Computed values

Rb2TlAlF6 (Fm-3m, No. 225); r²SCAN; ⟨q_Bader⟩(Rb) 0.91 e; ⟨q_Bader⟩(Tl) 0.88 e; ⟨q_Bader⟩(Al) 2.63 e; ⟨q_Bader⟩(F) -0.89 e
V15Al (Pm-3m, No. 221); r²SCAN; ⟨q_Bader⟩(V) 0.03 e; ⟨q_Bader⟩(Al) -0.50 e
Sc2Ni2Zn (C2/c); r²SCAN; ⟨q_Bader⟩(Sc) 1.50 e; ⟨q_Bader⟩(Ni) -1.19 e; ⟨q_Bader⟩(Zn) -0.61 e
C15H12N4O4S (P-1); r²SCAN+rVV10; ⟨q_Bader⟩(C) 0.31 e; ⟨q_Bader⟩(H) 0.17 e; ⟨q_Bader⟩(O) -0.87 e; ⟨q_Bader⟩(N) -0.92 e; ⟨q_Bader⟩(S) 0.44 e
YZr (Pmmn); r²SCAN; ⟨q_Bader⟩(Y) 0.54 e; ⟨q_Bader⟩(Zr) -0.54 e
C10H9I3N2 (P-1, No. 2); r²SCAN+rVV10; ⟨q_Bader⟩(C) 0.20 e; ⟨q_Bader⟩(H) 0.16 e; ⟨q_Bader⟩(N) -1.37 e; ⟨q_Bader⟩(I) -0.25 e
C11H11NO6 (P-1); r²SCAN+rVV10; ⟨q_Bader⟩(C) 0.51 e; ⟨q_Bader⟩(H) 0.29 e; ⟨q_Bader⟩(O) -1.23 e; ⟨q_Bader⟩(N) -1.35 e
C10H12Cl2CuO6 (C2/c, No. 15); r²SCAN+rVV10; ⟨q_Bader⟩(Cu) 1.31 e; ⟨q_Bader⟩(H) 0.12 e; ⟨q_Bader⟩(C) 0.46 e; ⟨q_Bader⟩(O) -1.16 e; ⟨q_Bader⟩(Cl) -0.21 e
Fe3Co4Ge (P4/mmm, No. 123); r²SCAN; ⟨q_Bader⟩(Fe) 0.34 e; ⟨q_Bader⟩(Co) -0.21 e; ⟨q_Bader⟩(Ge) -0.17 e
PbCoHBP2O9 (P-1, No. 2); r²SCAN+U; ⟨q_Bader⟩(Pb) 1.54 e; ⟨q_Bader⟩(Co) 1.50 e; ⟨q_Bader⟩(H) 0.61 e; ⟨q_Bader⟩(B) 2.46 e; ⟨q_Bader⟩(P) 3.88 e; ⟨q_Bader⟩(O) -1.54 e
Bi2CuZrS5 (Cmc2_1, No. 36); r²SCAN+rVV10; ⟨q_Bader⟩(Bi) 1.18 e; ⟨q_Bader⟩(Cu) 0.49 e; ⟨q_Bader⟩(Zr) 2.10 e; ⟨q_Bader⟩(S) -0.99 e
Ba2IrZnN (P4/mmm, No. 123); r²SCAN+rVV10; ⟨q_Bader⟩(Ba) 1.19 e; ⟨q_Bader⟩(Ir) -0.39 e; ⟨q_Bader⟩(Zn) -0.72 e; ⟨q_Bader⟩(N) -1.27 e